- C4H6ClCuN10 in #13: r²SCAN+rVV10 H 1s orbital occupancy per atom 0.6, H 1s-band center vs. VBM (occupied states) -6.36 eV, Cl 3p orbital occupancy per atom 5.7, Cl 3p-band center vs. VBM (occupied states) -2.13 eV
- In2LaY2 in #127: r2SCAN E_form -0.5 eV/atom
- double perovskite O6Sr2TaY, at p = 4 GPa: HSE06+BSE Eb^exc of the direct-exciton ground state 0.745 eV, lowest dipole-allowed exciton energy 5.029 eV, refractive index n at 589 nm with electron-hole interaction 2.113
- Cu2MoSe4 in #111, Mo-site Nb: r²SCAN+rVV10 with HSE06 band edges number of unpaired electrons per defect of charge 0 1, number of unpaired electrons per defect of charge -1 0.00
- Bi2CdRb2Sr in #26: r²SCAN+rVV10 Bi 6p orbital occupancy per atom 4.7, Bi 6p-band center vs. VBM (occupied states) -1.35 eV
- Cu3Sn in #139: PET-MAD-S 1.6 (machine-learned potential) lowest optical phonon frequency at Γ (imaginary shown as negative) 99.37 1/cm
- AgSbTe in C2/m: r²SCAN+rVV10 zz component of the Ag electric-field-gradient tensor in its principal axis system -8.79 ×10²¹ V/m², Ag quadrupolar asymmetry parameter ηQ 0.05, zz component of the Sb electric-field-gradient tensor in its principal axis system -30.2 ×10²¹ V/m², Sb quadrupolar asymmetry parameter ηQ 0.03, modulus of the antimony nuclear quadrupole coupling e²Qq/h 396 MHz, Sb NQR frequency ν_NQR (highest line) 119 MHz
- Au2BaInZn2 in #164: r2SCAN (remark: metallic, and in good metals electrons carry most of the heat) B/G ratio 2.64, longitudinal speed of sound 3.25 km/s, transverse sound velocity 1.63 km/s, average sound speed v_avg 1.83 km/s, TD 191 K, lower limit of lattice thermal conductivity 0.45 W m-1 K-1
- Ba4NaO12Sb3 in #229, O-site N, Wyckoff position 12d at (0.25, 0, 0.5): DD-RSH-CAM (+/0) level relative to the valence band maximum 2.39 eV, (+/0) level's depth below the conduction band minimum 2.68 eV, (0/-) level relative to the valence band maximum 3.17 eV, (0/-) level's depth below the conduction band minimum 1.89 eV
- HfS2Se2W in #156: SCAN near-Fermi-level density of states (DOS, window half-width ≈ 0.2 eV) 0.265 states/eV per atom
- CmMnPO in #129: r2SCAN Cm 6d electron count per atom (filled states) 1.5, centroid of the occupied Cm 6d PDOS (VBM set to zero) -4.29 eV, Cm 5f electron count per atom (filled states) 7.1, centroid of the occupied Cm 5f PDOS (VBM set to zero) -2.62 eV, Mn 3d orbital occupancy per atom 5.6, Mn 3d-band center vs. VBM (occupied states) -2.96 eV
- CoLuMnSi2 in #129: r2SCAN E_form -0.7 eV/atom
- La5SiTe4 in I4/m: r²SCAN+rVV10 width of the hyperbolic region 0.00 eV, mean imaginary part of the interband dielectric function from 800 to 2500 nm 2.9
- HfNTi2 in #65: PET-OMat-S (machine-learned potential) lowest optical phonon frequency at Γ (imaginary shown as negative) 146.5 1/cm
- B2Er2Na2O10Te in #14, at T = 600 K: r2SCAN phonon frequency below which 50% of the heat is carried for a grain size of 100 nm 62 1/cm, phonon frequency below which 90% of the heat is carried for a grain size of 100 nm 409 1/cm
- orthorhombic Li4S4Sn: r²SCAN shifted to the HSE06 gap long-wavelength index of refraction 2.09, electronic contribution to the dielectric constant 4.38, refractive index at 589 nm 2.18, optical birefringence (λ → ∞) 0.079, optical anisotropy Δn (589 nm) 0.101, Abbe no. 17
- NaNbO2 in #194: r2SCAN average volume of sodium atoms by Bader partitioning 7.3 Å3, average volume of niobium atoms by Bader partitioning 11.6 Å3, average volume of oxygen atoms by Bader partitioning 12.3 Å3
- NiSeTe2Y4 in #10: r²SCAN+rVV10 bulk modulus K 67 GPa
- Ca2Ga2Si in #12: r2SCAN elastic constant C11 91.6 GPa, elastic constant C12 26.5 GPa, elastic constant C13 31.2 GPa, elastic constant C22 117 GPa, elastic constant C23 32.3 GPa, elastic constant C33 98.6 GPa
- InNSc2Zr in #123: r2SCAN unscreened Drude plasma frequency ħω_p 3.61 eV, lowest principal unscreened plasma frequency 3.44 eV, first (lowest) plasmon energy 8.21 eV, opaque-surface solar absorptance α_sol 52 %, luminous transmittance of a 10 nm thick film 18 %, width of the hyperbolic region 0.00 eV
- Ba8Sb4H2O in I4/mmm: r²SCAN+rVV10 V/N 34 Å3/atom
- Au2Ge4Pd2Sr3 in #71: r2SCAN dNN(Ge–Ge) 2.45 Å, NN Pd–Ge separation 2.46 Å, NN Au–Ge separation 2.63 Å, NN Sr–Pd separation 3.28 Å, NN Sr–Ge separation 3.32 Å
- Pd6CuSb in P4/mmm: r2SCAN unscreened plasma frequency 3.92 eV, root-mean-square Fermi velocity 3.76 ×10⁵ m/s, ρ0 × λ 13.4 ×10⁻¹⁶ Ω m², minimum plasma frequency 3.62 eV, largest principal plasma frequency 4.46 eV, ρλ along the most favorable axis 9.97 ×10⁻¹⁶ Ω m²
- N2H4·H2O in #152: r²SCAN+rVV10 average electron effective mass 1.20 m_e